DFT results

We ran r²SCAN on the dilute limit of Mn doping in Ga4Ir4Sr3 (I-43m) (remark: it replaces Ir; with a chemical potential of -0.78 eV for the replaced atom) and found that its ΔH_sol (elemental solute reference) is -0.15 eV.
We ran r²SCAN on a dilute Cu solute in ThAuSi (P-6m2) (remark: it replaces Au; with a chemical potential of -1.08 eV for the replaced atom) and found that its ΔH_sol (elemental solute reference) is -0.51 eV.
When the dilute limit of Sb doping in Ni3CoSi4 (P2_1/m) is calculated with r²SCAN (remark: it replaces Si; with a chemical potential of -0.31 eV for the replaced atom), the ΔH_sol (elemental solute reference) is 1.22 eV.
When the dilute limit of Mn doping in Au2Ag (Immm) is calculated with r²SCAN (remark: it replaces Ag; with a chemical potential of -0.12 eV for the replaced atom), the ΔH_sol (elemental solute reference) is -0.62 eV.
When the dilute limit of Mg doping in ThSi2-type yttrium disilicide (I4_1/amd) is calculated with r²SCAN (remark: it replaces Si; with a chemical potential of 0.0 eV for the replaced atom), the ΔH_sol (elemental solute reference) is 0.24 eV.
We ran r²SCAN on the dilute limit of Mo doping in CuZrSiP (P4/nmm) (remark: it replaces Zr; with a chemical potential of -2.56 eV for the replaced atom) and found that its ΔH_sol (elemental solute reference) is 0.33 eV.
We ran r2SCAN+rVV10 on the dilute limit of Ga doping in 1T-vanadium(IV) selenide (P-3m1) (remark: it replaces V; with a chemical potential of -2.55 eV for the replaced atom) and found that its ΔH_sol (elemental solute reference) is -0.58 eV.
We ran r²SCAN on the dilute limit of Bi doping in Mn5Si3-type Zr5Si3 (remark: it replaces Si; with a chemical potential of -1.84 eV for the replaced atom) and found that its ΔH_sol (elemental solute reference) is -0.37 eV.